monoclinic VAuTe4 [P2/m] was studied in r2SCAN+rVV10, where its E above hull equals 34 meV atom⁻¹, its cohesive energy equals 3.40 eV/atom, its N(EF) equals 0.25 per eV per atom, its band-structure Sommerfeld coefficient γ_band equals 3.54 mJ/(mol K²), its density equals 7.55 g/cm3 and its spin-orbit-corrected formation energy per atom equals -0.275 eV/atom.

hexagonal AlTa4B10 [P6/mmm] was studied in DFT-r2SCAN, where its E above hull equals 93 meV atom⁻¹, its cohesive energy equals 7.04 eV/atom, its N(EF) equals 0.22 per eV per atom, its band-structure Sommerfeld coefficient γ_band equals 8.0 mJ/(mol K²), its density equals 10.53 g/cm3 and its spin-orbit-corrected formation energy per atom equals -0.549 eV/atom.

tetragonal V5Sb4 [I4/m] was studied in PBEsol+DMFT, where its Sommerfeld coefficient γ equals 26.334 mJ/(mol K²).

Within PBEsol+DMFT, tetragonal Ru2SrGe2(101) surface [I4/mmm] (slab thickness = 4.0 Å) is found to have a Sommerfeld coefficient γ of 21.490 mJ/(mol K²).

Within r2SCAN+rVV10, tetragonal Ba2Ge2Bi [P4/mbm] is found to have an E above hull of 114 meV atom⁻¹, a cohesive energy of 3.74 eV/atom, a N(EF) of 0.33 per eV per atom, a band-structure Sommerfeld coefficient γ_band of 3.95 mJ/(mol K²), a density of 6.55 g/cm3 and a spin-orbit-corrected formation energy per atom of -0.716 eV/atom.

orthorhombic RhNi2Co3 [Fddd] was studied in DFT-r2SCAN, where its E above hull equals 30 meV atom⁻¹, its cohesive energy equals 4.82 eV/atom, its N(EF) equals 0.81 per eV per atom, its band-structure Sommerfeld coefficient γ_band equals 11.40 mJ/(mol K²) and its density equals 9.69 g/cm3.

Within PBEsol+DMFT, monoclinic Al5NiAgBa [C2/c] is found to have a Sommerfeld coefficient γ of 6.216 mJ/(mol K²).

tetragonal ordered ZnSe0.2S0.8 [I-4m2] was studied in DFT-r2SCAN, where its molar heat capacity at constant volume at 50 K equals 12.6 J/(mol K), its molar heat capacity at constant volume at 100 K equals 27.0 J/(mol K), its molar heat capacity at constant volume at 200 K equals 41.0 J/(mol K), its molar heat capacity at constant volume at 298 K equals 45.4 J/(mol K), its molar heat capacity at constant volume at 600 K equals 48.8 J/(mol K) and its molar heat capacity at constant volume at 1000 K equals 49.4 J/(mol K).

Within PBEsol+DMFT, tetragonal dinickel boride (Ni2B) [I4/mcm] is found to have a Sommerfeld coefficient γ of 5.523 mJ/(mol K²).

Within PBEsol+DMFT, tetragonal RuMnLaP2 [I-4m2] is found to have a Sommerfeld coefficient γ of 11.460 mJ/(mol K²).

Within PBEsol+DMFT, orthorhombic CuPt2Co2 [Imm2] is found to have a Sommerfeld coefficient γ of 105.45 mJ/(mol K²).

Within DFT-r2SCAN, orthorhombic TiHfN [Pmn2_1] is found to have an E above hull of 50 meV atom⁻¹, a cohesive energy of 6.64 eV/atom, a N(EF) of 0.44 per eV per atom, a band-structure Sommerfeld coefficient γ_band of 3.09 mJ/(mol K²), a density of 9.62 g/cm3 and a spin-orbit-corrected formation energy per atom of -1.364 eV/atom.